formula & symmetry & method & result \\
\hline
Ti2NbMo3Ga2 & #5 & DFT (r2SCAN) & volume of the unit cell (Z = 2) 251.4 Å³; volume per atom 15.71 Å³ \\
ordered Ba0.25Sr0.75Te & #123 & r2SCAN+D4 & volume of the unit cell (8 atoms) 312.2 Å³ \\
CaAg2Te2 & #164 & PET-OMAD-S (machine-learned potential) & volume of the unit cell (Z = 1) 132.1 Å³ \\
Ba3Sn2SbO9 & #164 & DFT (r2SCAN) & volume of the unit cell 217.7 Å³; number of atoms in the cell 15; volume per atom 14.51 Å³ \\
thorium hexaboride & #221 & MACE-MPA-0 (machine-learned potential) & volume of the unit cell (Z = 1) 69.12 Å³; volume per atom 9.874 Å³ \\
Hf2Ge & I4/mcm & vdW-DF3-opt1 & volume of the unit cell 224.8 Å³; number of formula units Z 4 \\
Cu6InAuS4 & #148 & DFT-PBE & volume of the unit cell (hexagonal axes) 639.0 Å³; number of atoms in the cell 36 \\
Pb2SnS3 & #59 & DFT-PBEsol & volume of the unit cell (Z = 2) 300.7 Å³; volume per atom 25.06 Å³ \\